According to r²SCAN, Ta2Nb5W5 in C2/m (remark: metallic, and in good metals electrons carry most of the heat) has a K/μ of 3.50, a longitudinal speed of sound of 4.73 km/s, a transverse wave speed c_T of 2.15 km/s, a mean sound velocity v_m of 2.43 km/s, a characteristic Debye temperature Θ of 281 K and a κ_min of 0.76 W m⁻¹ K⁻¹. At the r2SCAN+rVV10 level, Cs2AuH2 in R-3m shows an enthalpy of formation of -0.21 eV per atom. According to r2SCAN+rVV10, C13H17ClN4O4 in P21 has an enthalpy of formation of -0.28 eV per atom. At the PBEsol level, Co3Pb2Al in I4/mmm shows a mass density of 11.38 g/cm3, a mean nearest-neighbour distance of 2.616 Å, a lattice parameter along the a axis of 4.378 Å, a cell parameter along the c axis of 18.84 Å and a mean distance between the lead site and the 8 closest atoms of 2.734 Å. At the r²SCAN level, La2ScPt4Si3 in P-4m2 shows an ε″ (interband, 0.5 eV) of 68, an ε″ (interband, 0.75 eV) of 46, an ε″ (interband, 1 eV) of 24, an ε″ (interband, 1.25 eV) of 19, an ε″ (interband, 1.5 eV) of 16 and an ε″ (interband, 2 eV) of 11. At the optB88-vdW level, SrAg4Zn in P-6m2 (biaxial ε_∥ = +1%, (0001) plane) shows a cell volume per atom of 22.1 Å3/atom. According to r²SCAN, Sr3Pt2Ga9 in Immm has a ρλ figure of merit along the worst transport axis of 42.9 ×10⁻¹⁶ Ω m². At the r²SCAN level, the (110) surface of MgPtNbO6 in P42nm (ending in 3 O over Mg2Pt2Nb2O6) shows an E_vac − E_F of 6.94 eV.